Within DFT (PBEsol), CsNa<sub>3</sub>F<sub>4</sub> (space group Pm-3m, No. 221) (remark: doubtful: the cell and its end members may not have kept one structure) is found to have an energy of mixing from CsF and NaF in the Fm-3m structure of 240.0 meV/atom.